Calculated properties

tetragonal BaTiO3 (100) covered by cubic ScAs (100) was studied in r²SCAN+rVV10 (remark: this method failed a lab check: work of separation), where its work of separation equals 1.32 J m-2.
Within MACE-MPA-0 (machine-learned potential), monoclinic Cd4SSeTe3Zn (space group Cm) is found to have a min. optical phonon freq. at Γ (imag. as negative) of 35.78 cm⁻¹.
triclinic AgInSe2SnTe2 (space group P1) was studied in GGA-PBEsol, where its calculated Eg equals 0.38 eV.
Within r²SCAN + SOC, tetragonal Mg2ZnCrN4 (magnesium zinc chromium nitride) (space group I-42m) (remark: The undoped crystal's own electrons and holes change the coefficient by 10 μV/K or more up to 10¹⁹ per cm³ at 900 K, and the second set's often at heavier doping and lower temperature too. Those values hang on the gap, and on giving electrons and holes the same relaxation time. r2SCAN usually makes a gap too narrow. HSE06 gives these bands a gap of 1.91 eV) is found to have an undoped electrical conductivity over relaxation time at 600 K of 0.00047 ×10¹⁸ per Ω m s and an undoped electrical conductivity over relaxation time at 900 K of 0.025 ×10¹⁸ per Ω m s.
tetragonal CoNiIr2 intermetallic (space group I-4m2) was studied in r²SCAN, where its minimum cobalt–iridium bond distance d_min equals 2.59 Å and its minimum nickel–iridium bond distance d_min equals 2.59 Å.
A bismuth atom occupying a tin lattice site in 1T-S2Sn (sublattice concentration 1/9) was studied in rMGGAC, where its highest spin moment of any atom equals 0.122 μ_B.
The (100) face of tetragonal BaIrRhB2 (barium iridium rhodium boride) (space group I-4m2) (slab thickness = 7.8 Å) was studied in r²SCAN+SOC, where its surface energy σ equals 1.54 J m-2.
Within TASK, K2BaCdP2 (space group Pmc21) is found to have an excess of the minimum direct energy gap over Eg (DFT, TASK functional) of 0.02 eV.
hexagonal Sc6Sn2P (scandium tin phosphide) (space group P-62m) was studied in r²SCAN, where its 450 nm reflectance equals 41 %, its 550 nm reflectance equals 46 %, its 633 nm reflectance equals 49 % and its 650 nm reflectance equals 49 %.
Within r²SCAN, FeAuSn2 (space group P-3m1) is found to have an electric field gradient Vzz at Fe of -2.59 ×10²¹ V/m², an electric field gradient Vzz at Sn of 11.0 ×10²¹ V/m² and an asymmetry parameter η of the Sn EFG tensor of 0.10.
monoclinic C3N6ScY (space group Cm) (1/1 superlattice) was studied in r²SCAN, where its mean separation ⟨d⟩ between yttrium and its 7 closest neighbors equals 2.403 Å and its mean separation ⟨d⟩ between scandium and its 7 closest neighbors equals 2.323 Å.
monoclinic Li2MgSe2SiTe2 (space group Pc) was studied in r²SCAN, where its K0 equals 31 GPa.
Within r²SCAN, orthorhombic RbYF4 (rubidium yttrium fluoride) (space group Cmcm) is found to have a minimum yttrium–fluorine bond distance d_min of 2.13 Å and a minimum rubidium–fluorine bond distance d_min of 2.88 Å.
Within r²SCAN+rVV10, Ta2NbWSe8 (space group Pmm2) (+3% biaxial strain in the (010) plane) is found to have an average volume per atom of 23.2 Å³ per atom.
Within r²SCAN+rVV10, double perovskite Cl6Cs2HoNa is found to have a vibrational free energy at 50 K of 21 meV atom⁻¹, a vibrational free energy at 100 K of 14 meV atom⁻¹, a vibrational free energy at 200 K of -15 meV atom⁻¹, a vibrational free energy at 298 K of -56 meV atom⁻¹, a vibrational free energy at 600 K of -223 meV atom⁻¹ and a vibrational free energy at 1000 K of -504 meV atom⁻¹.
The (201) face of tetragonal Er2Ni2Sn intermetallic (space group P4/mbm) (treated as non-magnetic) was studied in r²SCAN, where its surface energy σ equals 1.22 J m-2.